Simulation summary

r²SCAN+rVV10 with HSE06 band edges predicts that Fm-3m BaO(100) on Cmce P(010) has a valence band offset of BaO with respect to P of -0.539 eV and a conduction band offset of BaO with respect to P of 2.30 eV.
SevenNet-0 (machine-learned potential) gives Bi<sub>2</sub>SnBa<sub>2</sub> (Immm, orthorhombic) a V/N of 39.4 A^3/atom.
r²SCAN+rVV10 predicts that ordered YSb<sub>0.2</sub>As<sub>0.8</sub> (I4/m, tetragonal) has an unscreened intraband plasma energy of 1.97 eV, a lowest plasmon frequency of 16.14 eV, a solar absorptance at zero transmittance of 62 %, a visible light transmittance of a 10 nm film of 39 %, a hyperbolic spectral bandwidth Δ(ħω) of 0.00 eV and an average imaginary part of the interband relative permittivity (800–2500 nm) of 6.8.
DFT-r2SCAN predicts that PtRh<sub>2</sub>Cr (I-4m2, tetragonal) has a mean Bader charge on chromium atoms of 1.07 e, a mean Bader charge on rhodium atoms of -0.20 e and a mean Bader charge on platinum atoms of -0.67 e.
DFT-r2SCAN predicts that PtRh<sub>2</sub>YB (P4/mmm, tetragonal) has an average on-site IFC (Y) of 128 N/m, an average on-site IFC (Rh) of 146 N/m, an average on-site IFC (Pt) of 164 N/m and an average on-site IFC (B) of 197 N/m.
DFT-r2SCAN predicts that the (10-11) facet of Mo<sub>2</sub>F (P-3m1, trigonal) (remark: perhaps lowered by a distortion) has a surface energy σ of 0.59 J/m2.
r²SCAN+U gives Co<sub>2</sub>CuO<sub>3</sub> (P3m1, trigonal) a calculated min. direct gap of 1.65 eV.
DFT-r2SCAN gives Ir<sub>2</sub>Pd<sub>3</sub>RuSi<sub>3</sub> (Amm2, orthorhombic) a N(E) within ~0.2 eV of E<sub>F</sub> of 0.511 states/eV per atom, a Hill-averaged shear modulus G<sub>H</sub> of 66.80 GPa, an isotropic Young's modulus in the Voigt–Reuss–Hill (VRH) scheme of 182.2 GPa, a ν<sub>H</sub> of 0.363, a polycrystalline longitudinal sound velocity of 5.170 km/s and a shear sound speed (polycrystalline) of 2.395 km/s.
DFT-r2SCAN gives Cu2InGaS4 (I-42m) (at 300 K) an a-axis lattice thermal conductivity of 8.9 W/m·K, a lattice thermal conductivity along the b axis of 8.9 W/m·K and a lattice part of the thermal conductivity along c of 7.2 W/m·K.
r²SCAN + SOC predicts that free holes in WZrSrO<sub>6</sub> (P-31c, trigonal) has a thermopower S with 1e+18 carriers/cm³ at 900 K of 828 uV/K, a thermopower S with 1e+19 carriers/cm³ at 900 K of 629 uV/K, a thermopower S with 1e+20 carriers/cm³ at 900 K of 431 uV/K and a thermopower S with 1e+21 carriers/cm³ at 900 K of 234 uV/K.
r²SCAN+rVV10 gives LaI<sub>3</sub> (Cmcm, orthorhombic) a valence band DOS mass of 0.95 m0, an effective density of states at the valence band edge at 300 K of 2.3e+19 cm^-3 and an energy separation between the two highest valence bands of 0.33 eV.
DFT-r2SCAN predicts that ZrCr2 (Cmcm) has a zz component of the Zr electric-field-gradient tensor in its principal axis system of 3.66 ×10²¹ V/m², an EFG asymmetry (Zr) of 0.43, a magnitude of the Zr quadrupole coupling constant of 15.6 MHz and a highest NQR transition frequency for Zr of 4.52 MHz.
r²SCAN+rVV10 predicts that a film of P4<sub>2</sub>/nmc ZrO<sub>2</sub>(100) on F-43m CdTe(110) has a work of separation (WoS) of 0.68 J/m2, a shortest nearest-neighbour distance across the interface of 2.23 Å and an interface dipole potential step ΔV of -0.99 eV.
DFT-r2SCAN gives TaYGe (I4/mmm, tetragonal) an unscreened plasma frequency of 3.39 eV, a square root of the mean-square Fermi velocity of 4.13 ×10⁵ m/s, a product of electrical resistivity ρ and carrier mean free path λ of 19.5 ×10⁻¹⁶ Ω m², a min. plasma freq. of 1.77 eV, a largest intraband plasma frequency of 3.96 eV and a resistivity–mean free path product along the best axis of 14.8 ×10⁻¹⁶ Ω m².
DFT-r2SCAN gives Pt<sub>2</sub>IrV (Ama2, orthorhombic) an absolute value of the spin moment μ<sub>S</sub> at the V site (SOC included) of 0.81 Bohr magnetons.
DFT-r2SCAN gives Sn<sub>5</sub>Co<sub>2</sub> (C2/c, monoclinic) an unscreened plasma frequency of 3.41 eV, a square root of the mean-square Fermi velocity of 4.19 ×10⁵ m/s, a product of electrical resistivity ρ and carrier mean free path λ of 19.7 ×10⁻¹⁶ Ω m², a min. plasma freq. of 3.09 eV, a largest intraband plasma frequency of 3.96 eV and a resistivity–mean free path product along the best axis of 15.5 ×10⁻¹⁶ Ω m².